Compound; Symmetry; Functional; Result
GeVTe3; R-3; r2SCAN+rVV10; "mean Bader basin volume (Ge) 19.5 Å³; mean Bader basin volume (V) 12.6 Å³; mean Bader basin volume (Te) 36.3 Å³"
C8H16O5Sn; C2/c; r2SCAN+rVV10; "mean Bader basin volume (Sn) 12.3 Å³; mean Bader basin volume (H) 6.5 Å³; mean Bader basin volume (C) 8.5 Å³; mean Bader basin volume (O) 15.8 Å³"